Calculated properties

O9 Sc4 V2 in P-3c1 | the RPA on the spins' coupling (on r²SCAN+U's orbitals) | E_AFM − EFM (RPA) -7 meV per magnetic atom